Simulation summary

Formula, Space group, System, Functional, Result, experiment
In₂O₇Ti₂, No. 12, -, r2SCAN, lattice thermal conductivity in its best direction at 300 K by the Boltzmann equation in r2SCAN 6.47 W/(m K), -
andalusite (Al₂O₅Si), -, "temperature: 300, grain: 1", r2SCAN+rVV10, lattice thermal conductivity in its best direction at 300 K by the Boltzmann equation in r2SCAN 16.51 W/(m K); mean lattice thermal conductivity with one isotope of each element at 300 K by the Boltzmann equation in r2SCAN 13.28 W/(m K); share of the heat-carrying phonons' scattering that is by four-phonon collisions at 300 K by the Boltzmann equation in r2SCAN 6.3 %; free path beyond which half of the heat is carried at 300 K by the Boltzmann equation in r2SCAN 57.5 nm; lattice thermal conductivity along a at 300 K by the Boltzmann equation in r2SCAN 8.25 W/(m K); lattice thermal conductivity along b at 300 K by the Boltzmann equation in r2SCAN 14.91 W/(m K), "thermal conductivity 7.58 W/(m K) (andalusite, 293 K)"